Simulation summary

According to HSE06 hybrid DFT, Rb2Rh(IO3)6 (space group R-3) has a calculated VBM–CBM gap of 1.7 eV. According to GFN1-xTB (tight binding), trigonal Pt$_4$ZrS$_7$Se$_3$ (space group P3m1) (+1.6% biaxial (0001) strain at constant perpendicular cell length) has a calculated VBM–CBM gap of 0.3 eV.